We ran DFT (PBE) on rhombohedral GaP (R3̄m) and found that its unit cell volume (hexagonal axes) is 256.2 Å³ and its number of atoms in the cell is 12. When BeO (Pm-3n) is calculated with r2SCAN meta-GGA, the volume of the unit cell (12 atoms) is 99.96 Å³. When cubic ScLiRb₂Cl₆ (Fm3̄m) is calculated with MACE-MPA-0 (machine-learned potential), the unit-cell volume (40 atoms) is 1068 Å³ and the volume per atom is 26.69 Å³. When orthorhombic SnSiO₄ (Cmmm) is calculated with DFT-LDA, the cell volume V (12 atoms) is 115.3 Å³. We ran r2SCAN meta-GGA on tetragonal GaAs (P4₂/mnm) and found that its unit cell volume is 192.1 Å³ and its number of formula units Z is 4. When hexagonal WO₃ (P6/mmm) is calculated with DFT (PBE), the cell volume (Z = 3) is 184.7 Å³. When orthorhombic MgSiPSb (I2₁2₁2₁) is calculated with BEEF-vdW, the unit cell volume is 410.9 Å³ and the number of atoms in the cell is 16. When tetragonal PtO is calculated with r2SCAN meta-GGA (remark: doubtful: two programs disagree under PBEsol), the volume of the conventional unit cell is 51.84 Å³ and the number of formula units Z is 2. We ran BLYP on rhombohedral SnCaN₂ (R3̄m) and found that its volume of the conventional unit cell (hexagonal axes) is 247.8 Å³, its number of atoms in the cell is 12 and its volume per atom is 20.65 Å³. When orthorhombic Zr₂HfN₂ (Immm) is calculated with r2SCAN+rVV10, the cell volume V (Z = 2) is 142.9 Å³ and the volume per atom is 14.29 Å³. When orthorhombic Pr₃Si₂B₁₅ (Pmma) is calculated with DFT (PBEsol), the unit cell volume is 900.0 Å³ and the number of atoms in the cell is 80. When rhombohedral BaB₂HfO₆ (R3̄) is calculated with LC-ωPBE, the unit-cell volume (hexagonal axes, 30 atoms) is 388.0 Å³.